Calculated properties

## orthorhombic FeCoAl12 (Amm2)
r2SCAN results
unit-cell volume: 410.2 Å³
number of formula units Z: 2

## spinel ZnGa2O4 (Fd-3m)
r2SCAN results
volume of the conventional unit cell: 580.7 Å³
number of formula units Z: 8

## Li3Ti3Ta5Co8Si8 (Amm2)
r2SCAN results
unit cell volume: 716.0 Å³
number of atoms in the cell: 54

## hexagonal Pd3C (P6_322)
r2SCAN results
cell volume V: 105.2 Å³
number of atoms in the cell: 8

## hexagonal CaRh6Sb4 (P-6m2)
r2SCAN+rVV10 results
unit-cell volume (11 atoms): 197.7 Å³
volume per atom: 17.97 Å³

## rhombohedral MgCdZn5S7 (R3m)
r2SCAN results
cell volume (hexagonal axes, 42 atoms): 872.1 Å³

## TmZnAlGe2 (P3m1)
r2SCAN results
conventional cell volume (Z = 1): 99.60 Å³

## trigonal Mg3Ni2 (P-3m1)
r2SCAN results
unit cell volume: 83.55 Å³
number of atoms in the cell: 5